DFT results

* Ca$_{3}$Mn$_{2}$CmO$_{8}$ (P4mm): HSE06 sizes of the largest moments within atomic spheres (Cm) 6.28 μB, sizes of the largest moments within atomic spheres (Mn) 3.10 μB
* AgNiSe$_{2}$ (R$\bar{3}$m): HSE06 sizes of the largest moments within atomic spheres (Ni) 1.16 μB
* Cs$_{3}$Ag$_{2}$PbF$_{9}$ (P$\bar{3}$m1): HSE06 sizes of the largest moments within atomic spheres (Ag) 0.36 μB, sizes of the largest moments within atomic spheres (F) 0.11 μB
* Ca$_{3}$Cr$_{2}$Si$_{3}$O$_{12}$ (Ia$\bar{3}$d): HSE06 sizes of the largest moments within atomic spheres (Cr) 2.48 μB
* Fr2YbAgCl6 (Fm-3m): HSE06 sizes of the largest moments within atomic spheres (Yb) 0.98 μB
* Cs2KPa2O7 (I4/mmm): HSE06 sizes of the largest moments within atomic spheres (O) 0.22 μB
* C4H8CuN4O8 (C2/c): HSE06 sizes of the largest moments within atomic spheres (Cu) 0.77 μB
* Ce$_{2}$Br$_{2}$Cl$_{3}$ (C2/m): HSE06 sizes of the largest moments within atomic spheres (Ce) 1.28 μB
* Sr$_{2}$PbMnO$_{6}$ (P2$_{1}$/c): HSE06 sizes of the largest moments within atomic spheres (Mn) 2.68 μB
* NiIrO$_{4}$ (Cmmm): HSE06 sizes of the largest moments within atomic spheres (Ni) 1.66 μB, sizes of the largest moments within atomic spheres (Ir) 0.40 μB, sizes of the largest moments within atomic spheres (O) 0.14 μB
* cobalt dioxide (CoO$_{2}$) (C2/m): HSE06 sizes of the largest moments within atomic spheres (Co) 0.84 μB, sizes of the largest moments within atomic spheres (O) 0.12 μB
* RaCoO$_{2}$Br (Cmcm): HSE06 sizes of the largest moments within atomic spheres (Co) 1.73 μB
* Ag$_{7}$BiF$_{12}$ (R$\bar{3}$): HSE06 sizes of the largest moments within atomic spheres (Ag) 0.21 μB, sizes of the largest moments within atomic spheres (F) 0.10 μB
* NiPtGeO6 (P-31c): HSE06 sizes of the largest moments within atomic spheres (Ni) 1.80 μB, sizes of the largest moments within atomic spheres (Pt) 0.30 μB, sizes of the largest moments within atomic spheres (O) 0.29 μB
* Rb$_{2}$WF$_{6}$ (P$\bar{3}$m1): HSE06 sizes of the largest moments within atomic spheres (W) 0.94 μB
* LaYCr$_{2}$O$_{8}$ (I$\bar{4}$m2): HSE06 sizes of the largest moments within atomic spheres (Cr) 0.80 μB